DFT results

## Cs2CrVBr6 (C2/m)
r2SCAN+U+rVV10 results
theoretical energy gap: 1.33 eV

## Ni2RhSn (C2/m)
r2SCAN results
magnetization M: 0.23 μ_B/atom